formula  symmetry  case  functional  surface energy [J/m2]
FeIr2  #63  (021) surface plane, outermost layer Fe, subsurface Ir  DFT (r2SCAN)  2.5